Computed values

AgAu3ZnGa (P21/m) by r²SCAN → ε″ (interband, 3 eV) 6.8, ε″ (interband, 5 eV) 4.5
Ti2SbP (P63/mmc) by r²SCAN → ε″ (interband, 3 eV) 20, ε″ (interband, 5 eV) 8.1
Hf3In (Pm-3m) by r²SCAN → ε″ (interband, 0.5 eV) 54, ε″ (interband, 0.75 eV) 55, ε″ (interband, 1 eV) 58, ε″ (interband, 1.25 eV) 42, ε″ (interband, 1.5 eV) 32, ε″ (interband, 2 eV) 21
Ba2Pd3AuIn4 (P-4m2) by r²SCAN → ε″ (interband, 3 eV) 5.8, ε″ (interband, 5 eV) 5.0